Crystal, Space group, Functional, Result
cubic Sc2CdO4, Fd-3m, r2SCAN meta-GGA, unit cell volume (56 atoms) 727.4 Å³
Cu2SiO4, I41/a, r2SCAN meta-GGA, unit cell volume 311.4 Å³; number of formula units Z 4